crystal  symmetry  functional  result
Ag3AuO2  R-3m  r²SCAN  volume of the unit cell (hexagonal axes) 319.7 Å³; number of atoms in the cell 18
Zr2Pd4In3  P-3m1  r²SCAN  cell volume 165.9 Å³; number of formula units Z 1